formula  symmetry  system  functional  remark  surface energy σ [J m⁻²]
Th2Mn3Al  R-3m  (10-11) surface  DFT (r2SCAN)  -  1.4
RuS(10-12) surface  P63/mmc, no. 194  -  DFT (r2SCAN)  perhaps lowered by a distortion  0.7
CdZn7O8  Cm  (021) surface  DFT (r2SCAN)  -  1.0
CoNi2Zn  R-3m  (10-10) surface, 5.1 Å film  DFT (r2SCAN)  -  2.0
Sr3Pd2Sb4(010) surface  C2/m, no. 12  top layer Sr3Pd2Sb4, then Sr3Pd2Sb4  r2SCAN+rVV10  -  0.8
Ta4Au  Fmmm  (001) surface, 11.3 Å film  EAM (force field)  -  2.0
CoV2Se4(001) surface  C2/m, no. 12  top layer Se, then half a layer of Co and V  DFT (r2SCAN)  -  0.7
NbSbO5  Cc  (010) surface  r2SCAN+rVV10  -  1.4
Mg2Pt2Ga(013) surface  Immm, no. 71  -  DFT (r2SCAN)  -  1.2
Ru2TiSb(114) surface  I4/mmm, no. 139  -  DFT (r2SCAN)  -  1.7
eta-MgZn2(10-10) surface  -  top layer half a layer of Zn, then 2 Zn and Mg2Zn  DFT (r2SCAN)  -  1.1
Cu5Sn2S7(20-1) surface  C2, no. 5  top layer half a layer of Cu, then S  DFT (r2SCAN)  -  0.5
YZr2Ga(110) surface  Cmcm, no. 63  12.5 Å thick film  DFT (LDA)  doubtful: it includes the strain energy of another functional's geometry  1.7
Gd2Ge2O7(331) surface  Fd-3m, no. 227  -  DFT (r2SCAN)  may be polar  1.4
Pt8Ag(0001) surface  P-31m, no. 162  13.6 Å thick film  DFT (LDA)  doubtful: it includes the strain energy of another functional's geometry  2.0
Hg3ZrS2Cl6(001) surface  P21/c, no. 14  top layer Hg, then SCl  r2SCAN+rVV10  -  0.4
Ba2Si3O8(102) surface  P21, no. 4  top layer 2 Ba, then 2 O and 2 O  DFT (r2SCAN)  -  0.8
Rb2PbCr2O8(0001) surface  R-3m, no. 166  top layer Rb, then 3 O  DFT (r2SCAN)  -  0.2
Er2RuIn(100) surface  P4/mmm, no. 123  top layer half a layer of Er, then RuIn  DFT (r2SCAN)  -  1.6
LiAuSb(310) surface  F-43m, no. 216  -  DFT (r2SCAN)  -  0.3
La3ZrSb5(0001) surface  P63/mcm, no. 193  top layer half a layer of ZrSb2, then La3Sb3  r2SCAN+rVV10  -  1.1
Hf5Zn  Cmmm  (010) surface, 19.4 Å film  DFT (r2SCAN)  -  2.1
Ca5Si3F(101) surface  I4/mcm, no. 140  -  DFT (r2SCAN)  -  0.9
SrPb2Bi(101) surface  P4/mmm, no. 123  -  r2SCAN+rVV10  perhaps lowered by a distortion  0.6